According to HSE, a random substitutional alloy of Ba$_4$Nb$_{1.25}$Ta$_{0.75}$O$_9$ (space group P6$_3$/m) has an E$_c$(Γ) − E$_{VBM}$ of 5.51 eV.